Calculated properties

r²SCAN run on Sn2Ga2Sc5 [Cmce] finished: Sc 3d orbital occupancy per atom = 1.8, normalized first moment of the occupied Sc 3d projected density of states about EF = -1.43 eV, Ga 4s orbital occupancy per atom = 1.2, normalized first moment of the occupied Ga 4s projected density of states about EF = -6.36 eV, Ga 4p orbital occupancy per atom = 2.8, normalized first moment of the occupied Ga 4p projected density of states about EF = -1.85 eV
r2SCAN+rVV10 run on Cu3SbTe4 [Pmn2_1], Mössbauer hyperfine parameters of 121Sb finished: chemical isomer shift of antimony with respect to InSb = -2.47 mm/s, quadrupole coupling eQV_zz at the Sb site = 0.43 mm/s, electric field gradient Vzz at Sb = -0.98 ×10²¹ V/m², EFG asymmetry parameter η at the Sb site = 0.34
r²SCAN run on Si(111) covered by BaSi, with Ge segregation finished: energy per unit interface area = 0.38 J/m^2
r2SCAN and r2SCAN+rVV10 run on ZrHfSeS5 [Pm] finished: highest LO frequency of the IR-active modes = 531 cm-1
r²SCAN run on SnCu6Ge [P-6m2] finished: spectral reflectance R(λ) at 450 nm = 51 %, spectral reflectance R(λ) at 550 nm = 71 %, spectral reflectance R(λ) at 633 nm = 67 %, spectral reflectance R(λ) at 650 nm = 65 %
r2SCAN shifted to the HSE06 gap run on GeSi2As4 [I-42m] finished: ordinary index no at 589 nm (E ⊥ c) = 5.10, refractive index for 589 nm light polarised parallel to the c-axis = 4.59
LDA run on ZrMo2O8 (zirconium molybdate) [P-3m1], zinc dopant on a molybdenum site (ZnMo), 16.7% Zn finished: total spin magnetic moment of the cell = 4 μB, maximum local spin moment = 1.696 μB
r2SCAN+rVV10 run on Ti3C2Cl2/ML GeSe contact finished: unrelaxed work of adhesion = 0.271 J/m^2, out-of-plane spacing between the 2D layer and the electrode = 3.40 Å, contact work function = 4.514 eV, change in E_vac after adding the 2D layer = 0.078 eV
r2SCAN+rVV10 run on Be2GeSiN4 (100) [I-4] finished: surface energy per unit area = 4.0 J/m^2
r²SCAN run on CaBa3H4N4 [I4mm] finished: electron effective mass m* = 0.34 m_0
r²SCAN run on A15 IrCr3 finished: compression modulus = 169 GPa
r2SCAN+rVV10 run on HfAg3Br8 [C222] finished: mean atomic volume = 28 A^3/atom
r2SCAN+SOC run on Bi2Te3 (bismuth telluride) [R-3c] finished: magnitude of the valence-band spin splitting = 0.00 meV, coefficient α of the SOC-induced valence-band spin splitting = 0.00 eV Å, spin-splitting energy ΔE (CB) = 0.00 meV, SOC-induced spin-splitting parameter α (conduction band) = 0.00 eV Å
r²SCAN run on Zr3PSe3 [P2_1/m] finished: elastic modulus c46 = 4.5 GPa
HSE06 run on RhV7 [I4/mmm] finished: calculated bandgap energy = 0.0 eV
HSE06 run on Mg0.246Ca0.754O [Fm-3m], configurationally random alloy finished: calculated bandgap energy = 5.7 eV
r²SCAN run on Pt4MgCa [F-43m] finished: N(EF) with SOC = 0.83 per eV per atom, cohesion energy calculated with SO coupling = 4.86 eV/atom
r2SCAN with HSE06 band edges run on defect chalcopyrite ZnGa2S4 [I-4], S on Ga's site, site 2c at 0 0.5 0.25, in the growth that favours it most (remark: further charges may be stable) finished: formation energy at the VBM for charge state +3 = 1.32 eV, formation energy at the VBM for charge state +2 = 1.36 eV, formation energy at the VBM for charge state +1 = 1.54 eV, formation energy at the VBM for charge state 0 = 2.60 eV, formation energy at the VBM for charge state -1 = 4.42 eV, formation energy at the VBM for charge state -2 = 7.31 eV
r2SCAN+SOC run on Rb5AsS4F2 [Amm2] finished: magnitude of the valence-band spin splitting = 0.00 meV, spin-splitting energy ΔE (CB) = 0.00 meV
r2SCAN+rVV10 run on Cs2PaS3 [C2/m] finished: ΔEf = -1.7 eV/atom
HSE06 run on CsK2HoP2O8 [P-3m1], free carriers (electrons) finished: maximum PF/τ at 300 K with a Seebeck coefficient of at least 100 μV/K in magnitude = 2.8 ×10¹⁰ W/(m K² s), maximum PF/τ at 600 K with a Seebeck coefficient of at least 100 μV/K in magnitude = 7.9 ×10¹⁰ W/(m K² s), maximum PF/τ at 900 K with a Seebeck coefficient of at least 100 μV/K in magnitude = 19 ×10¹⁰ W/(m K² s)
SevenNet-0 (machine-learned potential) run on Au14ZnIn [P4/mmm], neutral In interstitial, 32-atom cell, from the pure elements (remark: doubtful: the cell, or its vacuum, may be too small for this result) finished: defect formation enthalpy ΔHf = 1.2 eV
r²SCAN run on GaRu6Ta5 [Immm] finished: average Bader charge of Ta = 1.23 e, average Bader charge of Ru = -1.08 e, average Bader charge of Ga = 0.36 e
r²SCAN run on Nb3ScMg4N8 [R-3m] finished: imaginary part of the interband dielectric function at 3 eV = 9.2, imaginary part of the interband dielectric function at 5 eV = 4.0